DFT results

| formula | symmetry | case | method | computed smallest valence-to-conduction band gap at the same k-point [eV] |
|---|---|---|---|---|
| 2H-CuInO₂ | - | - | WC | 0.692 |
| BeZnSeTe | R3m | +3% uniaxial strain along [0001] | DFT (PBEsol) | 1.315 |
| titanium platinum silicide TiPtSi | F-43m | - | GW (G₀W₀@PBE) | 2.382 |
| RbSe3Cl | R3m | - | DFT (r2SCAN) | 1.280 |